At the DFT-r2SCAN level, Ba4SeTe3 in Pmmm ((001) plane strained biaxially by -1.6%) shows a lowest optical phonon at the zone centre (negative if imaginary) of 41.19 cm⁻¹, a mean electronic relative permittivity of 5.261 and a long-wavelength refractive index (mean over directions) of 2.294. At the rVV10 level, Ca2Ge4AsP3 in Pm (shear strain of +6.75% between the [010] and [001] directions) shows a lowest optical phonon at the zone centre (negative if imaginary) of 60.09 cm⁻¹. According to SevenNet-0 (machine-learned potential), AgCdCl3 in P-31m has a lowest optical phonon at the zone centre (negative if imaginary) of 34.12 cm⁻¹. At the DFT-PBEsol level, ScAg2BO4 in I-4 shows a lowest optical phonon at the zone centre (negative if imaginary) of 58.34 cm⁻¹, a mean electronic relative permittivity of 5.234 and a long-wavelength refractive index (mean over directions) of 2.288. According to DFT (LDA), α-KrF2 in I4/mmm has a lowest optical phonon at the zone centre (negative if imaginary) of 155.2 cm⁻¹. According to DFT-PBEsol, RhCaF6 in R-3 has a lowest optical phonon at the zone centre (negative if imaginary) of 82.02 cm⁻¹. According to MACE-MPA-0 (machine-learned potential), α-SnS in Pnma ((001) plane strained biaxially by +3%) has a lowest optical phonon at the zone centre (negative if imaginary) of 24.62 cm⁻¹. According to DFT-PBEsol, WCaS4 in I4_1/a has a lowest optical phonon at the zone centre (negative if imaginary) of 36.07 cm⁻¹.